Calculations on tetragonal Y$_5$In$_2$As (I4/mcm) with r²SCAN yield a width of hyperbolic range of 0.00 eV and a mean interband ε2 from 800 to 2500 nm of 27.